Calculated properties

| Compound | Symmetry | Case | Theory | Remark | Result | measured |
|---|---|---|---|---|---|---|
| Sr-Pd-Ag compound Sr4Pd2Ag5 | P2/m | - | r2SCAN meta-GGA | metallic, and in good metals electrons carry most of the heat | bulk-to-shear modulus ratio 2.63; longitudinal wave velocity 3.20 km/s; transverse acoustic velocity 1.61 km/s; mean sound speed 1.80 km/s; ΘD 181 K; minimal lattice thermal conductivity (k_min) 0.41 W m-1 K-1 | - |
| La-Au-Zn compound La6AuZn5 | Immm | - | r2SCAN meta-GGA | - | density of states at the Fermi energy including spin-orbit interaction 0.96 per eV per atom | - |
| Na2Ta2Se3S | P3m1 | (0001) biaxial strain, ε = +1% | HSE06 hybrid DFT | - | calculated min. direct gap 1.386 eV; hole effective mass (harmonic mean over directions) 0.598 m0; energy relative to the unstrained structure 2.064 meV per atom; average in-plane stress (tensile positive) 1.824 GPa | - |
| CaMgSeS | Amm2 | - | TM | doubtful | hole effective mass (harmonic mean over directions) 0.852 m0 | - |
| Rh2FeSn | Fm-3m | - | r2SCAN meta-GGA | - | largest atomic magnetic moment 3.37 μB; magnetization 0.00 T; abs((N_↑ − N_↓)/(N_↑ + N_↓)) at EF 0.00 %; energy advantage of parallel spin alignment over the best alternative arrangement -13 meV per magnetic atom | Rh2FeSn (tetragonally distorted Heusler, I4/mmm): saturation moment per atom 0.925 μB (4.2 K) |
| PbY2TiTa2O12 | P21 | - | r2SCAN meta-GGA | - | modulus of rigidity (G) 72 GPa; Young's modulus (Y) 187 GPa | - |
| Y2(CN2)3 (yttrium carbodiimide) | C2/m | O_N defect, 4i site at (0.01, 0, 0.24) | r²SCAN with HSE06 band edges | - | no-phonon line energy for hole trapping by the defect in charge state -1 2.72 eV | - |
| Rh-Pt compound Rh5Pt3 | Cmmm | - | r2SCAN meta-GGA | - | average QTAIM charge of Rh 0.14 e; average QTAIM charge of Pt -0.23 e | - |
| C36H22Br3N10 | P-1 | - | MS-PBEl | doubtful: the run may have ended in a false, metastable or unconverged electronic or spin state | largest single-site spin moment (m_max) 0.000 μB | - |
| magnesium mercury telluride (Mg2HgTe3) | Cc | V_Te defect, Wyckoff site 4a, (x, y, z) = (0.37, 0.09, 0.12), atomic chemical potentials minimizing the defect formation energy | r²SCAN+rVV10 with HSE06 band edges | further charges may be stable | defect formation energy E^f for a mid-gap Fermi level 1.92 eV | - |
| yttrium telluride (YTe2) | Immm | - | r²SCAN+rVV10 | - | average QTAIM charge of Y 1.81 e; average QTAIM charge of Te -0.90 e | - |
| magnesium manganese chromium oxide (Mg30MnCrO32) | P4/mmm | - | r²SCAN+U | - | energy separation between the spin-up and spin-down valence band maxima 3.86 eV; conduction band edge splitting ΔEc between spin channels 0.16 eV | - |
| TaNbW6 | P4/mmm | - | r2SCAN meta-GGA | doubtful: the k-mesh, or the interpolation on it, may be too coarse | electronic DOS in a window of about ±0.2 eV centered on the Fermi energy 0.367 states/eV per atom | - |
| Ti2Ge | I4/mcm | - | r2SCAN meta-GGA | - | reflectivity for light of wavelength 450 nm 48 %; reflectivity for light of wavelength 550 nm 53 %; reflectivity for light of wavelength 633 nm 54 %; reflectivity for light of wavelength 650 nm 54 % | - |
| C5H10CdN4O4S2 | P212121 | at 4 GPa | r²SCAN+D3(BJ) | - | lattice constant a 7.982 angstrom; b lattice parameter 8.960 angstrom; unit cell dimension c 13.79 angstrom; crystallographic density Dx 2.469 g/cm3; nearest-neighbor distance averaged over all atoms 1.205 angstrom; smallest first-neighbour distance of carbon 1.083 angstrom | - |
| crystalline NbZrC2 on amorphous Al2O3 with 4.5 O/nm² between them | - | - | r²SCAN with HSE06 band edges | a learned potential made the glass; doubtful | Schottky barrier to the valence band 4.49 eV | - |
| tungsten molybdenum nickel phosphide (WMoNi2P4) | P-6m2 | - | r2SCAN meta-GGA | - | reflectance dip wavelength 740 nm; dip reflectivity R_dip 46 % | - |
| barium lanthanum indium sulfide (BaLa2In2S7) | Pbam | - | DFT (PBEsol) | - | calculated VBM–CBM gap 1.14 eV | - |
| C16H8S4Se4 | P-1 | - | r²SCAN+rVV10 shifted to the HSE06 gap | - | photon energy hν at the 1 per micron onset of direct absorption 3.56 eV; calculated absorption onset energy minus bandgap 0.14 eV; photon energy hν at the 10 per micron onset of direct absorption 3.68 eV; optical absorption coefficient for vertical transitions at a wavelength of 589 nm 0.00 per μm; limiting efficiency of a 0.5-micrometre-thick solar cell based on the direct absorption spectrum 1.0 % | - |
| Y-Rh-Al compound Y2Rh2Al | Immm | - | r2SCAN meta-GGA | - | bare conduction-electron plasma energy Ep 3.72 eV; smallest principal Drude plasma energy ħω_p 2.56 eV; lowest plasmon frequency 12.80 eV; solar absorptance of an opaque sample 44 %; visible light transmittance of a 10 nm film 33 %; hyperbolic bandwidth 0.00 eV | - |
| Cs2PdI3Br | Amm2 | - | r²SCAN+rVV10 | - | average QTAIM charge of Cs 0.83 e; average QTAIM charge of Pd 0.24 e; average QTAIM charge of I -0.44 e; average QTAIM charge of Br -0.58 e | - |
| P-4m2 Si3Ge(110) [diamond structure (100)] on I-4 ZnAl2Te4(100) | - | - | r²SCAN+rVV10 with HSE06 band edges | - | ΔEv (Si3Ge relative to ZnAl2Te4) 0.552 eV; ΔEc (Si3Ge relative to ZnAl2Te4) -0.819 eV | - |
| MgZn2Te3 | Cc | interstitial Zn, in the growth that favours it most | r²SCAN+rVV10 with HSE06 band edges | further charges may be stable | formation energy (charge +2, Fermi level at VBM) -0.42 eV; formation energy (charge +1, Fermi level at VBM) 0.86 eV; formation energy (charge 0, Fermi level at VBM) 2.02 eV | - |
| calcium bismuth ruthenium oxide (CaBiRuO6) | P-31c | (0001) surface plane, outermost layer half a plane of Ca, subsurface 3 O, from the bulk band edges | r2SCAN meta-GGA | - | E_vac − E_VBM 7.19 eV | - |